First-principles data

HfSe8W2 (P-3m1, #164) | r²SCAN+D3(BJ) | calculated band gap 0.66 eV
C11H6Li2N6O (Ima2, #46) | r²SCAN+rVV10 | calculated band gap 3.14 eV